Calculated properties

| formula | space group | method | total spin moment [μB/formula unit] |
|---|---|---|---|
| B20 MnSi | P2_13 | DFT (r2SCAN) | 2.02 |
| AuFr2O2 | I4/mmm | r2SCAN+rVV10 | 1.0 |